Computed values

| compound | space group | system | method | remark | result |
|---|---|---|---|---|---|
| LaRe2Si2 | Imma | - | r2SCAN meta-GGA | - | E_f -0.59 eV per atom |
| La4MgTi3O12 | P-1 | - | r²SCAN+U | - | G-modulus 79.1 GPa; Young's modulus E 204 GPa; Poisson coefficient 0.29; ρ 6.11 g/cc; B 159 GPa; universal anisotropy factor AU 0.26 |
| CuPt8Fe2 | C2/m | - | r2SCAN meta-GGA | - | Fe-3d N(EF) per eV per Fe atom 0.69; Pt-5d N(EF) per eV per Pt atom 0.65; Cu-3d N(EF) per eV per Cu atom 0.25 |
| ordered OsTe0.75Se1.25 | R3 | - | r²SCAN+rVV10 | - | bulk modulus B 161 GPa |
| GaYTe3 | Ama2 | - | r²SCAN+rVV10 | elastically unstable | elastic stiffness C44 -6.1 GPa; elastic stiffness C55 17.8 GPa; elastic stiffness C66 11.0 GPa |
| (010)-oriented silver aluminum sulfide surface | Pna21 | 3.9 Å film | HSE06 hybrid DFT | - | average distance from each atom to its closest neighbor 2.241 angstrom; extent of the slab's atomic coordinates along the surface normal 3.160 angstrom; minimum atomic pair distance r_min 2.154 angstrom |
| Sn3AlPd4Y2 | P-4m2 | - | r2SCAN meta-GGA | - | DOS at the Fermi level (SOC included) 0.47 per eV per atom |
| SnZnNb14 | P4/mmm | - | r2SCAN meta-GGA | - | per-atom electron population of the occupied Sn(5p) states 2.8; centre of gravity of the occupied Sn 5p states with respect to the Fermi energy -3.37 eV |
| Au5SrGe2 | Immm | - | r2SCAN meta-GGA | - | Vzz at the Sr nucleus 2.96 ×10²¹ V/m²; EFG asymmetry parameter η at the Sr site 0.41; unsigned quadrupole coupling constant (QCC) of Sr 21.9 MHz; highest Sr NQR frequency 3.59 MHz; Vzz at the Ge nucleus 8.46 ×10²¹ V/m²; EFG asymmetry parameter η at the Ge site 0.53 |
| Cs3Tl3PbBr8 | R-3m | - | r²SCAN+rVV10 | - | closest Pb–Br contact distance 3.05 angstrom; closest Tl–Br contact distance 3.32 angstrom; closest Cs–Br contact distance 3.55 angstrom |
| tin monoxide | Pmn21 | +6.75% shear strain between [100] and [001] | HSE06+D3(BJ) | doubtful | direction-averaged hole mass mh (harmonic mean) 0.665 m_e |
| PtCuSbS3 | P212121 | temperature: 300 | Boltzmann equation in the hybrid HSE06 | - | orientationally averaged κph at T = 300 K from the BTE with HSE06 force constants 3.68 W/(m K); lattice thermal conductivity along the least conductive direction at 300 K (BTE, HSE06) 2.66 W/(m K); ratio of maximum to minimum directional lattice thermal conductivity at 300 K from the Boltzmann transport equation with HSE06 2.08; average phonon linewidth-to-frequency ratio at 300 K from the Boltzmann transport equation with HSE06 1.41 %; relative coherence contribution to the lattice thermal conductivity at 300 K (BTE, HSE06) 3.51 % |